Formula; Functional; Remark; Result
tetragonal BaTiO3(100) with a Cu(100) overlayer; r²SCAN+rVV10; this method failed a lab check: work of separation; work of interfacial separation 1.40 J/m²
YScO3(001) with an Al(100) overlayer, lattice match 4; r²SCAN+rVV10; this method failed a lab check: work of separation; work of interfacial separation 1.58 J/m²
Co2FeSi(110) with a Co2FeAl(110) overlayer; r²SCAN+rVV10; -; "work of interfacial separation 5.65 J/m²; smallest cross-interface atomic separation 2.36 Å; contact potential difference -0.0886 eV"
CoSi2(110) with an IrO2(110) overlayer; r²SCAN+rVV10; -; "work of interfacial separation 3.10 J/m²; smallest cross-interface atomic separation 1.77 Å; contact potential difference 0.999 eV"
ZrSi2(021) with a Cu3Sn(001) overlayer; r²SCAN+rVV10; -; "work of interfacial separation 1.92 J/m²; smallest cross-interface atomic separation 2.37 Å; contact potential difference -0.26 eV"
Pnma Nb2C(100) on Pnma Ni2Si(001); r²SCAN+rVV10; -; "work of interfacial separation 4.56 J/m²; smallest cross-interface atomic separation 1.97 Å; contact potential difference -1.26 eV"
CaCN2(01-12) with a KNdS2(0001) overlayer; r²SCAN+rVV10; -; "work of interfacial separation 0.212 J/m²; smallest cross-interface atomic separation 2.91 Å; interface dipole -0.671 eV"
Ba2Nb5O9(001) with an Al(100) overlayer; r²SCAN+rVV10; -; "work of interfacial separation 1.18 J/m²; smallest cross-interface atomic separation 1.96 Å; contact potential difference 1.25 eV"
FeS2(100) with a Si(100) overlayer; r²SCAN+rVV10; -; "work of interfacial separation 1.59 J/m²; smallest cross-interface atomic separation 2.35 Å; interface dipole 0.00 eV"
LaCu2(0001) with a TmAu(111) overlayer; r²SCAN+rVV10; -; "work of interfacial separation 2.47 J/m²; smallest cross-interface atomic separation 2.65 Å; contact potential difference -1.63 eV"
Pt2B(0001) with a VN(100) overlayer, lattice match 2; r²SCAN+rVV10; -; "work of interfacial separation 2.27 J/m²; smallest cross-interface atomic separation 2.17 Å; contact potential difference -1.75 eV"
Cc Cu2SiSe3(010) on P-4m2 AlInP2(112) [zincblende (110)]; r²SCAN+rVV10; -; "work of interfacial separation 1.60 J/m²; smallest cross-interface atomic separation 2.22 Å; interface dipole 0.450 eV"
hexagonal CdS(11-20) with a Sr3GeO(010) overlayer; r²SCAN+rVV10; -; "work of interfacial separation 1.21 J/m²; smallest cross-interface atomic separation 2.23 Å; interface dipole -2.83 eV"
P63/mmc CaIn2P2(10-12) on I4/mmm Sr2TiO4(001); r²SCAN+rVV10; -; "work of interfacial separation 1.09 J/m²; smallest cross-interface atomic separation 1.69 Å; interface dipole 3.36 eV"
Fe(100) with a LaTe(100) overlayer; r²SCAN+rVV10; -; "work of interfacial separation 1.46 J/m²; smallest cross-interface atomic separation 2.41 Å; contact potential difference -0.914 eV"
ScNi2(111) with a WSi2(101) overlayer; r²SCAN+rVV10; -; "work of interfacial separation 4.21 J/m²; smallest cross-interface atomic separation 2.11 Å; contact potential difference 0.41 eV"